Calculated properties

C₁₀H₄ClMnO₄S (space group P1̄) by r²SCAN+rVV10 -> 3d orbital population per Mn atom (occupied states) 6.0, VBM-referenced center of mass of the occupied Mn 3d partial DOS -2.29 eV, 1s orbital population per H atom (occupied states) 0.7, VBM-referenced center of mass of the occupied H 1s partial DOS -6.20 eV, 2p orbital population per C atom (occupied states) 2.5, VBM-referenced center of mass of the occupied C 2p partial DOS -5.49 eV
Ga₂Au₄CuSr (space group R3̄m) by DFT-r2SCAN -> 4p orbital population per Ga atom (occupied states) 2.6, DOS-weighted average of E − EF over occupied Ga 4p states -3.48 eV
Sr3CuPtO6 (space group C2/c), at 600 K by DFT-r2SCAN -> κL ∥ a (within one 100 nm grain) 2.5 W/mK, single-grain lattice thermal conductivity κl (b axis, 100 nm grain) 1.7 W/mK, lattice thermal conductivity κL of an individual 100 nm crystallite along the c axis 2.6 W/mK
GaN/AlₓGa₁₋ₓN (x = 0.3125) heterojunction, coherently strained to (0001)-oriented GaN by HSE06 with spin–orbit coupling -> conduction-band offset (Al₀.₃₁₂₅Ga₀.₆₈₇₅N minus GaN) 0.332 eV, theoretical bandgap of GaN 3.223 eV, theoretical bandgap of Al₀.₃₁₂₅Ga₀.₆₈₇₅N 3.795 eV
InPtTe (space group Pbca) by r²SCAN+rVV10 -> bulk modulus K 102 GPa
cubic V(100) on orthorhombic SrZrO₃(010) by r²SCAN+rVV10 -> closest atomic contact across the interface 1.95 angstrom, potential step due to the interface dipole 1.20 eV
Zn₂Au₃Sr (space group P6/mmm) by DFT-r2SCAN -> reflectance trough wavelength 430 nm, reflectivity at the dip 43 %
TlCsTe (space group Pnma), (001)-oriented surface by DFT-r2SCAN -> E_surf 0.17 J/m^2
SrP₄ (space group P2₁/c) by r²SCAN+rVV10 -> average net Bader charge per Sr atom 1.50 e, average net Bader charge per P atom -0.37 e
PuSrRa₂O₆ (space group P2₁/c) by DFT-r2SCAN -> energy above the ground-state hull 0.0 meV atom⁻¹, atomization energy per atom 5.51 eV per atom, density 8.24 g/cm^3, formation enthalpy with spin-orbit coupling -3.062 eV per atom
Ga₅PAs₃Sb (space group Imm2) by PET-OMat-S (machine-learned potential) -> ΔHf -0.28 eV per atom
Cu₃Ni₂Y (space group P6/mmm) by DFT-r2SCAN -> imaginary part of the interband dielectric function at 0.5 eV 169, imaginary part of the interband dielectric function at 0.75 eV 59, imaginary part of the interband dielectric function at 1 eV 31, imaginary part of the interband dielectric function at 1.25 eV 27, imaginary part of the interband dielectric function at 1.5 eV 20, imaginary part of the interband dielectric function at 2 eV 17